DFT results

crystal, symmetry, system, theory, result
orthorhombic Gd3Co3Ga, "Cmcm, orthorhombic", 155Gd Mössbauer parameters, r²SCAN, average isomer shift relative to the SmPd3 source 0.14 mm/s
tetragonal Y2PdPt, "P4/mmm, tetragonal", -, r²SCAN, width of the hyperbolic frequency range 0.00 eV; ⟨ε_2^inter⟩ (800–2500 nm) 10
tetragonal LaY5Cu4, "P4/mmm, tetragonal", -, r²SCAN, La 5d orbital occupancy per atom 2.5; band center ε_5d − E_F of occupied La states -0.89 eV; La 4f orbital occupancy per atom 0.1; band center ε_4f − E_F of occupied La states -0.50 eV; Y 4d orbital occupancy per atom 2.2; band center ε_4d − E_F of occupied Y states -1.78 eV
tetragonal Fe5Pt4, "I4/mmm, tetragonal", -, r²SCAN, rigidity modulus 64.1 GPa; E 174 GPa; Poisson's ratio σ 0.36; density 14.2 g/cm³; modulus of hydrostatic compression 207 GPa; A_U 0.72
P-62m TaN (10-11) deposited on Cmce BaSiN2 (010), -, -, r2SCAN+rVV10, shortest nearest-neighbor distance across the interface 2.95 angstrom; interfacial dipole energy 2.21 eV
orthorhombic CaMg2Ag, "Cmcm, orthorhombic", "(100) facet, top layer CaMg2Ag, then CaMg2Ag", r²SCAN, out-of-plane displacement of outer calcium atoms (positive away from the slab centre) -0.07 angstrom; out-of-plane displacement of outer magnesium atoms (positive away from the slab centre) -0.07 angstrom; out-of-plane displacement of outer silver atoms (positive away from the slab centre) -0.10 angstrom
monoclinic Rb2CdThSe4, "P2/m, monoclinic", -, HSE, calculated lowest direct band-gap energy E_dir 2.613 eV
Ga0.9375In0.0625Sb/In0.25Ga0.75As0.3125Sb0.6875 grown on GaSb(001), -, -, HSE06 + spin-orbit coupling, CBM of In0.25Ga0.75As0.3125Sb0.6875 relative to Ga0.9375In0.0625Sb -0.311 eV; VBM of Ga0.9375In0.0625Sb relative to In0.25Ga0.75As0.3125Sb0.6875 0.109 eV; calculated band gap E_g of Ga0.9375In0.0625Sb 0.499 eV; calculated band gap E_g of In0.25Ga0.75As0.3125Sb0.6875 0.297 eV
Ca4N2S, Cmcm, at 600 K, r²SCAN, upper cut-off frequency enclosing 50% of the integrated spectral thermal conductivity κ(ω) 84 cm-1; upper cut-off frequency enclosing 90% of the integrated spectral thermal conductivity κ(ω) 239 cm-1
VMn4Ru, C2, -, r²SCAN, net magnetization 0.0 μB per atom
orthorhombic Pd2Cd5Au, "Cmmm, orthorhombic", -, r²SCAN, density 11.11 g/cm³; mean nearest-neighbor separation 2.910 angstrom; lattice constant a 6.013 angstrom; lattice parameter b 7.933 angstrom; c lattice constant 6.090 angstrom; average nearest-neighbor distance around Au (CN = 12) 2.943 angstrom
P21/c XeF4 (11-1) deposited on P63mc CdSe (10-10), -, -, r2SCAN+rVV10, work of interfacial separation 0.23 J/m²; shortest nearest-neighbor distance across the interface 2.50 angstrom; interfacial dipole energy -0.23 eV
Sr2MgS3, P-3m1, -, GGA-PBEsol, "c13 39.63 GPa; c33 103.6 GPa; c44 41.63 GPa; isotropic Poisson ratio (VRH) 0.263; longitudinal sound speed in the polycrystalline material 5.457 km/s; speed of sound (shear waves, polycrystal) 3.094 km/s"
monoclinic CaFeN2, "P21/c, monoclinic", -, r²SCAN, density 3.99 g/cm³; energy of cohesion 4.67 eV/atom; density of states at the Fermi level 0.226 per eV per atom
MgZnSi2As4, I-4, at 300 K, r²SCAN, frequency below which phonons contribute 50% of κ_L in 100 nm grains 66 cm-1; frequency below which phonons contribute 90% of κ_L in 100 nm grains 153 cm-1
Ti2Mn3Ge, P63/mmc, -, r²SCAN, rigidity modulus 92.2 GPa; E 209 GPa; Poisson's ratio σ 0.13; density 6.51 g/cm³; modulus of hydrostatic compression 95.3 GPa; A_U 0.05
B2 zirconium cobalt, -, -, r²SCAN, R(450 nm) 51 %; R(550 nm) 45 %; R(633 nm) 45 %; R(650 nm) 44 %
triclinic AgAuHF6, "P1, triclinic", -, r2SCAN shifted to the HSE06 gap, zero-frequency electronic refractive index 1.77; electronic contribution to the dielectric constant 3.14; index of refraction n for 589 nm light 1.89; optical anisotropy Δn in the long-wavelength limit 0.282; birefringence Δn at 589 nm 0.393; direct optical absorption onset E_onset at 1 μm⁻¹ 2.70 eV
tetragonal Ca5Au4In, "P4/mmm, tetragonal", "Pt-on-Au substitution (site 2 of 2), 1 in every 16 substituted", PET-OMat-S (machine-learned potential), substitution energy -0.1 eV
hexagonal LaRh6GeAs3, "P-6m2, hexagonal", -, r²SCAN, plasma frequency 3.13 eV; RMS Fermi velocity 3.50 ×10⁵ m/s; resistivity–mean free path product (ρλ) 18.5 ×10⁻¹⁶ Ω m²; smallest intraband plasma frequency 3.13 eV; maximum plasma energy ħω_p 3.14 eV; ρ × λ (best axis) 18.4 ×10⁻¹⁶ Ω m²
monoclinic Ba3LaNp2O9, "Cm, monoclinic", -, r2SCAN shifted to the HSE06 gap, zero-frequency electronic refractive index 2.01; electronic contribution to the dielectric constant 4.05; index of refraction n for 589 nm light 2.08; optical anisotropy Δn in the long-wavelength limit 0.046; birefringence Δn at 589 nm 0.081; Abbe value 14
monoclinic Sc6CN2, "C2/m, monoclinic", -, r²SCAN, electron count per formula unit in the interstitial region 1.92
Fm-3m Pt(111) on Pnma Co2Si(001), -, -, r2SCAN+rVV10, work of interfacial separation 4.38 J/m²; shortest nearest-neighbor distance across the interface 2.37 angstrom; contact potential difference Φ(Pt) − Φ(Co2Si) 1.09 eV
Fm-3m TiN (100) deposited on Pm-3m CsCl (110), -, -, r2SCAN+rVV10, shortest nearest-neighbor distance across the interface 2.92 angstrom; interfacial dipole energy 1.11 eV